Crystal  Symmetry  Method  Result
FeCo6Ge3  P21/m  r²SCAN  conventional cell volume (20 atoms) 234.4 Å³
W2VNb  Cmmm, No. 65  LDA  volume of the unit cell (8 atoms) 120.2 Å³